With hybrid DFT (HSE06), we obtain for FeRuP2 [Imm2] (remark: doubtful: it relaxed to a cell whose proportions differ from the given one's by over 8%) a cell volume of 99.55 Å³ and a number of atoms in the cell of 8.
Calculations on TlBa2YS5 [Cmc2_1, #36] with r2SCAN+rVV10 yield a cell volume of 958.0 Å³, a number of formula units Z of 4 and a volume per atom of 26.61 Å³.